Calculated properties

monoclinic W<sub>2</sub>S<sub>5</sub>O (C2/m); DFT-HSE06 (remark: doubtful: it relaxed to a cell whose proportions differ from the given one's by over 8%); cell volume (16 atoms): 467.4 Å³; volume per atom: 29.21 Å³
tetragonal Ru<sub>12</sub>AlSi<sub>3</sub> (P4/mmm); DFT-PBEsol; cell volume: 211.8 Å³; number of atoms in the cell: 16